{"compound": "orthorhombic Zr₄BN", "space_group": "Imma, #74", "method": "DFT-r2SCAN", "E_f [eV atom⁻¹]": -0.91}
{"compound": "monoclinic niobium tungsten titanium carbide Nb₂WTiC₄", "space_group": "Cm, #8", "method": "DFT-HSE06", "E_f [eV atom⁻¹]": -0.19}
{"compound": "orthorhombic Ga₂Al₂P₃As", "space_group": "Pmm2, #25", "method": "r2SCAN+SOC", "remark": "doubtful: it includes the strain energy of another functional's geometry", "E_f [eV atom⁻¹]": -0.60}
{"compound": "orthorhombic intermetallic Ba₂GaBi₂", "space_group": "Cmc2₁, #36", "method": "DFT-r2SCAN", "E_f [eV atom⁻¹]": -0.83}
{"compound": "monoclinic barium strontium platinum iodide BaSrPtI", "space_group": "P2₁/m, #11", "method": "MACE-MPA-0 (machine-learned potential)", "E_f [eV atom⁻¹]": -1.17}
{"compound": "rhombohedral Ga₂Al₅P₄Sb₃", "space_group": "R3m, #160", "method": "PET-MAD-S 1.6 (machine-learned potential)", "E_f [eV atom⁻¹]": -0.41}
{"compound": "orthorhombic titanium aluminum oxide Ti₂AlO₅", "space_group": "Cmcm, #63", "method": "DFT-r2SCAN", "E_f [eV atom⁻¹]": -3.29}
{"compound": "orthorhombic intermetallic Ti₃Co₅", "space_group": "Cmmm, #65", "method": "DFT-r2SCAN", "E_f [eV atom⁻¹]": -0.28}
{"compound": "orthorhombic intermetallic HfIn₅", "space_group": "Cmmm, #65", "method": "vdW-DF3-opt2", "E_f [eV atom⁻¹]": 0.03}
{"compound": "trigonal potassium lead protactinium oxide K₃Pb₂PaO₆", "space_group": "P-3m1, #164", "method": "DFT-r2SCAN", "E_f [eV atom⁻¹]": -2.24}
{"compound": "monoclinic intermetallic Ce₃Ru₂In₃", "space_group": "C2/m, #12", "method": "DFT-r2SCAN", "E_f [eV atom⁻¹]": -0.62}
{"compound": "tetragonal intermetallic Ti₂V₂NiZn", "space_group": "I-4m2, #119", "method": "BEEF-vdW", "E_f [eV atom⁻¹]": -0.06}
{"compound": "trigonal intermetallic Pd₂Ni", "space_group": "P-3m1, #164", "method": "DFT-HSE06", "remark": "doubtful: it includes the strain energy of another functional's geometry", "E_f [eV atom⁻¹]": -0.27}
{"compound": "orthorhombic scandium manganese boride ScMn₂B₄", "space_group": "Immm, #71", "method": "DFT-r2SCAN", "E_f [eV atom⁻¹]": -0.59}
{"compound": "rhombohedral niobium cobalt nickel silicide Nb₂CoNiSi₂", "space_group": "R-3m, #166", "method": "AM05", "remark": "doubtful: it includes the strain energy of another functional's geometry", "E_f [eV atom⁻¹]": -0.11}
{"compound": "monoclinic intermetallic CaY₃Pt₄Cd₂", "space_group": "C2, #5", "method": "GAM", "E_f [eV atom⁻¹]": -0.61}
{"compound": "RaSnCl3F3", "space_group": "P1", "method": "rev-vdW-DF2", "remark": "doubtful: it includes the strain energy of another functional's geometry", "E_f [eV atom⁻¹]": -2.42}
{"compound": "RbKGeSeS2", "space_group": "C2/m", "method": "r2SCAN+rVV10", "E_f [eV atom⁻¹]": -1.09}
{"compound": "tetragonal barium tin phosphide Ba₄SnP₄", "space_group": "P4₂/nmc, #137", "method": "r2SCAN+rVV10", "E_f [eV atom⁻¹]": -1.11}
{"compound": "tetragonal intermetallic Zr₅TiZn₄", "space_group": "P4/mmm, #123", "method": "DFT-r2SCAN", "E_f [eV atom⁻¹]": -0.25}
{"compound": "cubic indium telluride chloride", "space_group": "P2₁3, #198", "method": "r2SCAN+rVV10", "E_f [eV atom⁻¹]": -0.83}
{"compound": "rhombohedral calcium cadmium oxide Ca₃CdO₄", "space_group": "R-3m, #166", "method": "SevenNet-0 (machine-learned potential)", "E_f [eV atom⁻¹]": -2.51}
{"compound": "Zr2MoGe2Si4", "space_group": "C222", "method": "DFT-r2SCAN", "E_f [eV atom⁻¹]": -0.41}
{"compound": "tetragonal copper nickel platinum oxide CuNiPtO₄", "space_group": "P4₁22, #91", "method": "r2SCAN+U", "E_f [eV atom⁻¹]": -0.88}
{"compound": "RbTiO(NO3)3", "space_group": "P21", "method": "r2SCAN+rVV10", "E_f [eV atom⁻¹]": -1.16}
{"compound": "SrYAl3O7", "space_group": "Cmm2", "method": "DFT-r2SCAN", "E_f [eV atom⁻¹]": -3.44}
{"compound": "HfGeSe", "space_group": "P4/nmm", "method": "WC", "remark": "doubtful: it includes the strain energy of another functional's geometry", "E_f [eV atom⁻¹]": -1.04}
{"compound": "tetragonal intermetallic BaYCa₂Pt", "space_group": "P4/mmm, #123", "method": "DFT-HSE06", "remark": "doubtful: it includes the strain energy of another functional's geometry", "E_f [eV atom⁻¹]": -0.47}
{"compound": "tetragonal intermetallic Nb₃Mn₂Fe", "space_group": "P4/mmm, #123", "method": "DFT-r2SCAN", "E_f [eV atom⁻¹]": 0.04}
{"compound": "hexagonal intermetallic SrNi₂Ir₃", "space_group": "P6/mmm, #191", "method": "DFT-PBEsol", "E_f [eV atom⁻¹]": -0.11}
{"compound": "monoclinic cesium indium bromide Cs₂In₃Br₈", "space_group": "C2/m, #12", "method": "r2SCAN+rVV10", "E_f [eV atom⁻¹]": -1.25}
{"compound": "BaY2SnSe6", "space_group": "Pnma", "method": "DFT-r2SCAN", "E_f [eV atom⁻¹]": -1.68}